Simulation summary

PET-OMAD-S (machine-learned potential) gives pyrite-type PtBi2 a unit-cell volume of 303.3 Å³ and a number of formula units Z of 4. DFT (PBEsol) predicts that orthorhombic Ni2InBi (Pmn2_1) has a conventional cell volume (8 atoms) of 135.5 Å³. r2SCAN+SOC predicts that trigonal Zr3C2 (P-3m1) has a unit-cell volume of 78.64 Å³ and a number of atoms in the cell of 5. DFT (PBEsol) predicts that monoclinic Sc2AlGaN4 (C2/m) has a unit-cell volume (16 atoms) of 160.0 Å³. PET-OMat-S (machine-learned potential) predicts that rhombohedral HoTlSe2 (R-3m) has a unit-cell volume (hexagonal axes, 12 atoms) of 351.2 Å³ and a volume per atom of 29.27 Å³. PET-OMat-S (machine-learned potential) gives rhombohedral Rh2Pt3Cu2 (R3m) a volume of the conventional unit cell (hexagonal axes, 21 atoms) of 299.1 Å³. MACE-MPA-0 (machine-learned potential) predicts that orthorhombic Ti3VGe4Si4 (Imm2) has a volume of the conventional unit cell of 354.9 Å³ and a number of atoms in the cell of 24. rigid-ion Morse (force field) predicts that cubic MgO (F-43m) has a cell volume V of 97.00 Å³ and a number of formula units Z of 4. PBE+D3(BJ) predicts that monoclinic HfZrS4 (C2/m) has a unit cell volume of 259.9 Å³ and a number of formula units Z of 2. r2SCAN+U+rVV10 gives triclinic NaVBr4 (P-1) a unit cell volume of 164.8 Å³ and a number of atoms in the cell of 6. DFT (r2SCAN) predicts that cubic Co7Sn (Fm-3m) has a conventional cell volume of 386.6 Å³ and a number of atoms in the cell of 32. DFT (r2SCAN) predicts that ScZr5N6 (C2/m) has a unit cell volume of 286.3 Å³, a number of atoms in the cell of 24 and a volume per atom of 11.93 Å³. hybrid DFT (HSE06) predicts that orthorhombic WMoCo (Imm2) has a unit cell volume (Z = 2) of 83.54 Å³. HSEsol predicts that tetragonal SrCuGe (I4_1md) has a unit-cell volume of 270.2 Å³ and a number of formula units Z of 4. r2SCAN+U+rVV10 predicts that RbCl (Pm-3m) has a conventional cell volume of 58.68 Å³, a number of formula units Z of 1 and a volume per atom of 29.34 Å³. DFT (r2SCAN) predicts that tetragonal Li3BiSn2O8 (P4_32_12) has a cell volume (56 atoms) of 668.1 Å³.